U2CeO7 (C2/m) | r²SCAN+U shifted to the HSE06 gap | calculated onset above band gap: 0.26 eV | onset of direct absorption at 10 per μm: 2.14 eV | direct absorption at 589 nm: 5.4 per μm | efficiency of an ideal solar cell 0.5 μm thick by direct absorption: 18.3 %
Hg2CuRb3Cl8 (P-3m1) | r²SCAN+rVV10 shifted to the HSE06 gap | calculated onset above band gap: 0.19 eV | onset of direct absorption at 10 per μm: 2.59 eV | direct absorption at 589 nm: 2.9 per μm | efficiency of an ideal solar cell 0.5 μm thick by direct absorption: 23.4 %